Simulation summary

rock-salt protactinium nitride (111) on top of cubic scandium trialuminide (111) was studied in r2SCAN+rVV10, where its work of separation equals 2.98 J/m², its shortest distance across equals 1.92 Å and its contact potential equals 0.95 eV.
Within DFT (r2SCAN), Ba2 Ge2 Si1 (space group C2/m, no. 12) is found to have an electrons per atom (filled shells, Ba 5p) of 6.0, a band centre from the Fermi level (filled shells, Ba 5p) of -13.79 eV, an electrons per atom (filled shells, Ge 4s) of 1.6, a band centre from the Fermi level (filled shells, Ge 4s) of -8.20 eV, an electrons per atom (filled shells, Ge 4p) of 3.4 and a band centre from the Fermi level (filled shells, Ge 4p) of -2.21 eV.